Simulation summary

| crystal | symmetry | case | functional | result |
|---|---|---|---|---|
| GeS2 | I-42d, #122 | - | r2SCAN | centroid of the Ge-projected phonon DOS 207 cm⁻¹; centroid of the S-projected phonon DOS 249 cm⁻¹ |
| InSb2Te | P-1, #2 | - | PBEsol | lowest zone-center optical phonon frequency (negative if imaginary) 35.55 cm⁻¹ |
| BeGeAsP | I212121, #24 | (011) facet, terminated by a half-occupied layer of As over Ge, from the bulk band edges | r2SCAN | E_vac − E_VBM 4.96 eV |
| silver lithium iridium hydride AgLi2IrH6 | P-3m1, #164 | - | HSE06 | formation enthalpy -0.36 eV atom⁻¹ |